First-principles data

[r2SCAN+rVV10] C₂₂H₈F₁₄N₂O₄ (P1̄): atomic volume = 10.0 Å³/atom
[r2SCAN] YMnS₃ (Pnma), at T = 600 K: median mean free path of heat-carrying phonons = 5.1 nm, median vg of heat-carrying phonons = 2.5 km s⁻¹, τ_median of heat-conducting phonons = 1.8 ps